First-principles data

[r2SCAN meta-GGA] Al2InN3 (No. 36), temp. 600 K: lattice thermal conductivity = 24 W/(m K), isotopically pure lattice thermal conductivity = 24 W/(m K), lattice thermal conductivity in 100 nm grains = 9.6 W/(m K), lattice thermal diffusivity = 7.8 mm²/s, isochoric heat capacity = 3.10 MJ/(m³ K), heat capacity weighted anharmonic linewidth percent of frequency = 0.86
[r2SCAN meta-GGA] RuP3 (P-1), at 300 K: lattice thermal conductivity (a) = 35 W/(m K), lattice thermal conductivity (b) = 33 W/(m K), lattice thermal conductivity (c) = 30 W/(m K)
[r²SCAN+U] orthorhombic CrYO3, temp. 600 K: lattice thermal conductivity = 4.7 W/(m K), isotopically pure lattice thermal conductivity = 4.7 W/(m K), lattice thermal conductivity in 100 nm grains = 3.5 W/(m K), lattice thermal diffusivity = 1.3 mm²/s, isochoric heat capacity = 3.50 MJ/(m³ K), heat capacity weighted anharmonic linewidth percent of frequency = 3.1
[r²SCAN+U] Ca2CoNbO6 (P21/c), at 300 K: lattice thermal conductivity = 8.0 W/(m K), isotopically pure lattice thermal conductivity = 8.0 W/(m K), lattice thermal conductivity in 100 nm grains = 5.2 W/(m K), lattice thermal diffusivity = 2.8 mm²/s, isochoric heat capacity = 2.87 MJ/(m³ K), heat capacity weighted anharmonic linewidth percent of frequency = 1.7
[r2SCAN meta-GGA] Cu2HgSiTe2S2 (C2), at 300 K: lattice thermal conductivity = 1.3 W/(m K), isotopically pure lattice thermal conductivity = 1.3 W/(m K), lattice thermal conductivity in 100 nm grains = 0.78 W/(m K), lattice thermal diffusivity = 0.76 mm²/s, isochoric heat capacity = 1.65 MJ/(m³ K), heat capacity weighted anharmonic linewidth percent of frequency = 3.4
[r²SCAN+rVV10] MgZnSnSe4 (I-4), at 300 K: lattice thermal conductivity = 4.9 W/(m K), isotopically pure lattice thermal conductivity = 5.1 W/(m K), lattice thermal conductivity in 100 nm grains = 2.7 W/(m K), lattice thermal diffusivity = 3.3 mm²/s, isochoric heat capacity = 1.48 MJ/(m³ K), heat capacity weighted anharmonic linewidth percent of frequency = 1.1
[r2SCAN meta-GGA] CuGeON (No. 26), temp. 600 K: lattice thermal conductivity = 11 W/(m K), isotopically pure lattice thermal conductivity = 11 W/(m K), lattice thermal conductivity in 100 nm grains = 7.0 W/(m K), lattice thermal diffusivity = 3.8 mm²/s, isochoric heat capacity = 2.85 MJ/(m³ K), heat capacity weighted anharmonic linewidth percent of frequency = 2.2
[r2SCAN meta-GGA] Ga4HgAs4S (No. 160), temp. 600 K: lattice thermal conductivity = 2.7 W/(m K), isotopically pure lattice thermal conductivity = 2.7 W/(m K), lattice thermal conductivity in 100 nm grains = 2.3 W/(m K), lattice thermal diffusivity = 1.5 mm²/s, isochoric heat capacity = 1.75 MJ/(m³ K), heat capacity weighted anharmonic linewidth percent of frequency = 3.7
[r2SCAN meta-GGA] ZnGeO3 (No. 15), temp. 300 K: lattice thermal conductivity (a) = 3.8 W/(m K), lattice thermal conductivity (b) = 3.5 W/(m K), lattice thermal conductivity (c) = 5.0 W/(m K)
[r²SCAN+U] Lu2CoS2O14Te2 (No. 2), temp. 300 K: lattice thermal conductivity (a) = 3.0 W/(m K), lattice thermal conductivity (b) = 1.8 W/(m K), lattice thermal conductivity (c) = 2.1 W/(m K)
[r2SCAN meta-GGA] Ca2RuSbO6 (P21/c), at 600 K: lattice thermal conductivity (a) = 3.3 W/(m K), lattice thermal conductivity (b) = 3.4 W/(m K), lattice thermal conductivity (c) = 3.1 W/(m K)
[r²SCAN+U] Mn2CaF6 (No. 136), temp. 300 K: lattice thermal conductivity (a) = 4.1 W/(m K), lattice thermal conductivity (b) = 4.1 W/(m K), lattice thermal conductivity (c) = 5.4 W/(m K)